Calculated properties

When C23H38N2O in C2 is calculated with r²SCAN+rVV10, the DOS effective mass md* of the conduction band is 1.4 m₀, the effective DOS Nc (T = 300 K) is 4.2e+19 cm⁻³, the splitting between the lowest and second-lowest conduction bands is 0.12 eV, the effective hole mass is 27 m₀, the mh* (DOS) is 12 m₀ and the 300 K effective density of valence-band states NV is 1e+21 cm⁻³.
We ran r2SCAN on La2O2Se in I4/mmm and found that its DOS effective mass md* of the conduction band is 1.6 m₀, its effective DOS Nc (T = 300 K) is 5.1e+19 cm⁻³, its splitting between the lowest and second-lowest conduction bands is 0.16 eV, its effective hole mass is 0.81 m₀, its mh* (DOS) is 4.2 m₀ and its 300 K effective density of valence-band states NV is 2.2e+20 cm⁻³.
We ran r²SCAN+rVV10 on BaZnSe2 in Pmc21, No. 26 and found that its DOS effective mass md* of the conduction band is 0.36 m₀, its effective DOS Nc (T = 300 K) is 5.5e+18 cm⁻³, its splitting between the lowest and second-lowest conduction bands is 0.67 eV, its effective hole mass is 1.1 m₀, its mh* (DOS) is 1.5 m₀ and its 300 K effective density of valence-band states NV is 4.5e+19 cm⁻³.
When Cs2KLuF6 in I4/m, No. 87 is calculated with r2SCAN, the DOS effective mass md* of the conduction band is 0.47 m₀, the effective DOS Nc (T = 300 K) is 8.2e+18 cm⁻³, the splitting between the lowest and second-lowest conduction bands is 1.11 eV and the energy offset between the first and second valence bands is 0.00 eV.